Computed values

compound	symmetry	system	functional	result
VSi2P4	R3m, no. 160	double counting: fixed, bands: pbesol, kelvin: 600	PBEsol+DMFT at 600 K with a fixed double counting	DMFT magnetic-ion character of the band-edge states (lesser of the two edge values, 0 if there is no gap or a broad band defines it) 0.00 %
Co4GaGe3	R3, no. 146	double counting: fixed, kelvin: 600	r²SCAN+DMFT at 600 K with a fixed double counting	DMFT magnetic-ion character of the band-edge states (lesser of the two edge values, 0 if there is no gap or a broad band defines it) 0.00 %
Co6Ir2B	P4_2/m, no. 84	double counting: fixed, bands: pbesol, kelvin: 600	PBEsol+DMFT at 600 K with a fixed double counting	DMFT magnetic-ion character of the band-edge states (lesser of the two edge values, 0 if there is no gap or a broad band defines it) 0.00 %; mean long-time local moment on cobalt in dynamical mean-field theory 1.07 μ_B
Sr4Mo4O11	P4/mmm, no. 123	j: 0.0, double counting: following, bands: r2scan, kelvin: 600	r²SCAN+DMFT at 600 K with J = 0 eV	DMFT magnetic-ion character of the band-edge states (lesser of the two edge values, 0 if there is no gap or a broad band defines it) 0.00 %
Co3Al2B2	Cmmm, no. 65	-	r²SCAN+DMFT at 600 K with a fixed double counting	DMFT magnetic-ion character of the band-edge states (lesser of the two edge values, 0 if there is no gap or a broad band defines it) 0.00 %; mean long-time local moment on cobalt in dynamical mean-field theory 0.16 μ_B
ThNi2Ge2	I4/mmm, no. 139	-	PBEsol+DMFT at 600 K with a fixed double counting	DMFT magnetic-ion character of the band-edge states (lesser of the two edge values, 0 if there is no gap or a broad band defines it) 0.00 %
La4Ni3Sn4	R3, no. 146	-	PBEsol+DMFT at 600 K with a fixed double counting	DMFT magnetic-ion character of the band-edge states (lesser of the two edge values, 0 if there is no gap or a broad band defines it) 0.00 %
La3V4O12	I4/mmm, no. 139	double counting: following, bands: r2scan, kelvin: 600	r²SCAN+DMFT at 600 K	DMFT magnetic-ion character of the band-edge states (lesser of the two edge values, 0 if there is no gap or a broad band defines it) 0.00 %
Hg6Ti2VS6	R-3, no. 148	double counting: fixed, bands: r2scan, kelvin: 600	r²SCAN+DMFT at 600 K with a fixed double counting	DMFT magnetic-ion character of the band-edge states (lesser of the two edge values, 0 if there is no gap or a broad band defines it) 0.00 %
MnFeSi2	P2_1, no. 4	double counting: fixed, bands: r2scan, kelvin: 600	r²SCAN+DMFT at 600 K with a fixed double counting	DMFT magnetic-ion character of the band-edge states (lesser of the two edge values, 0 if there is no gap or a broad band defines it) 0.00 %
Fe5Pt	P-3m1	double counting: fixed, bands: pbesol, kelvin: 600	PBEsol+DMFT at 600 K with a fixed double counting	DMFT magnetic-ion character of the band-edge states (lesser of the two edge values, 0 if there is no gap or a broad band defines it) 0.00 %; mean long-time local moment on iron in dynamical mean-field theory 2.23 μ_B
Fe3Sn	Pm-3m, no. 221	double counting: fixed, bands: pbesol, kelvin: 600	PBEsol+DMFT at 600 K with a fixed double counting	DMFT magnetic-ion character of the band-edge states (lesser of the two edge values, 0 if there is no gap or a broad band defines it) 0.00 %; mean long-time local moment on iron in dynamical mean-field theory 1.96 μ_B
LiBa2Fe2N3	C2/c	-	PBEsol+DMFT at 600 K	DMFT magnetic-ion character of the band-edge states (lesser of the two edge values, 0 if there is no gap or a broad band defines it) 0.00 %
Heusler Co2MnSb	-	-	r²SCAN+DMFT at 600 K with a fixed double counting	DMFT magnetic-ion character of the band-edge states (lesser of the two edge values, 0 if there is no gap or a broad band defines it) 0.00 %
Sc6Ni2Pd	Immm, no. 71	double counting: fixed, bands: r2scan, kelvin: 600	r²SCAN+DMFT at 600 K with a fixed double counting	DMFT magnetic-ion character of the band-edge states (lesser of the two edge values, 0 if there is no gap or a broad band defines it) 0.00 %
Zr3V3C	Fd-3m, no. 227	-	PBEsol+DMFT at 600 K with a fixed double counting	DMFT magnetic-ion character of the band-edge states (lesser of the two edge values, 0 if there is no gap or a broad band defines it) 0.00 %
FeCoAl2	P4/mmm, no. 123	j: 0.7, double counting: fixed, bands: r2scan, kelvin: 600	r²SCAN+DMFT at 600 K with J = 0.7 eV and a fixed double counting	DMFT magnetic-ion character of the band-edge states (lesser of the two edge values, 0 if there is no gap or a broad band defines it) 0.00 %
MnFe2Ga3	C2/m, no. 12	double counting: fixed, bands: pbesol, kelvin: 600	PBEsol+DMFT at 600 K with a fixed double counting	DMFT magnetic-ion character of the band-edge states (lesser of the two edge values, 0 if there is no gap or a broad band defines it) 0.00 %
Co6RhPt	Pmma, no. 51	-	PBEsol+DMFT at 600 K with a fixed double counting	DMFT magnetic-ion character of the band-edge states (lesser of the two edge values, 0 if there is no gap or a broad band defines it) 0.00 %
Nb3Al3C	Fd-3m, no. 227	-	r²SCAN+DMFT at 600 K with a fixed double counting	DMFT magnetic-ion character of the band-edge states (lesser of the two edge values, 0 if there is no gap or a broad band defines it) 0.00 %
NbMo6S8	R-3, no. 148	double counting: fixed, bands: pbesol, kelvin: 600	PBEsol+DMFT at 600 K with a fixed double counting	DMFT magnetic-ion character of the band-edge states (lesser of the two edge values, 0 if there is no gap or a broad band defines it) 0.00 %
La2Pd17	R-3m, no. 166	double counting: fixed, bands: pbesol, kelvin: 600	PBEsol+DMFT at 600 K with a fixed double counting	DMFT magnetic-ion character of the band-edge states (lesser of the two edge values, 0 if there is no gap or a broad band defines it) 0.00 %
ZrTaN	P4/nmm, no. 129	-	PBEsol+DMFT at 600 K	DMFT magnetic-ion character of the band-edge states (lesser of the two edge values, 0 if there is no gap or a broad band defines it) 0.00 %
Fe2VGa	Fm-3m, no. 225	double counting: fixed, bands: pbesol, kelvin: 600	PBEsol+DMFT at 600 K with a fixed double counting	DMFT magnetic-ion character of the band-edge states (lesser of the two edge values, 0 if there is no gap or a broad band defines it) 0.00 %; mean long-time local moment on iron in dynamical mean-field theory 0.19 μ_B